Simulation summary

r2SCAN meta-GGA predicts that cubic lanthanum indium oxide (La3InO6) (Ia-3) has a net magnetic moment of 0.00 μB/formula unit.